Simulation summary

crystal	theory	remark	harmonic Allen-Feldman heat conductivity at 300 K [W m⁻¹ K⁻¹]	300 K thermal diffusivity [mm²/s]
amorphous Al57Hf43 oxynitride with 5% N	r2SCAN+rVV10	a learned potential made the glass; this method failed its lab check; its conductivities tend to be low	0.896	0.356
Hf$_{21.9}$Ta$_{9.8}$O$_{68.3}$ glass	r2SCAN+rVV10	a learned potential made the glass; this method failed its lab check; its conductivities tend to be low	0.821	0.327
Ti$_{20.4}$Zr$_{8.2}$Pb$_{7.1}$O$_{64.3}$ glass	r2SCAN+rVV10	a learned potential made the glass; this method failed its lab check; its conductivities tend to be low	0.874	0.364
amorphous Hf52Ta48 oxide	r2SCAN+rVV10	a learned potential made the glass; this method failed its lab check; its conductivities tend to be low	0.803	0.329
amorphous Sn59In27Ga14 oxide	r2SCAN+rVV10	a learned potential made the glass; this method failed its lab check; its conductivities tend to be low	0.809	0.324
GaSbSe glass (atomic ratio Ga:Sb:Se = 5:57:38)	r2SCAN+rVV10	a learned potential made the glass; this method failed its lab check; its conductivities tend to be low	0.158	0.121
amorphous Si3N4	r2SCAN+rVV10	a learned potential made the glass; this method failed its lab check; its conductivities tend to be low	1.53	0.739
Hf$_{17.4}$Al$_{12.8}$Ta$_{4.5}$O$_{65.3}$ glass	r2SCAN+rVV10	a learned potential made the glass; this method failed its lab check; its conductivities tend to be low	0.851	0.336
Ta$_{25.1}$La$_{4.8}$O$_{70.1}$ glass	r2SCAN+rVV10	a learned potential made the glass; this method failed its lab check; its conductivities tend to be low	0.646	0.297
Hf–La–Al–O–N glass (27.6 at.% Hf, 8.9 at.% La, 2.3 at.% Al, 39.1 at.% O and 22 at.% N)	r2SCAN+rVV10	a learned potential made the glass; this method failed its lab check; its conductivities tend to be low	0.749	0.326
amorphous Si67Ti20Li13 oxide	r2SCAN+rVV10	a learned potential made the glass; this method failed its lab check; its conductivities tend to be low	0.898	0.477
Ta$_{17.3}$Nb$_{9.5}$Zr$_2$O$_{71.1}$ glass	r2SCAN+rVV10	a learned potential made the glass; this method failed its lab check; its conductivities tend to be low	0.678	0.318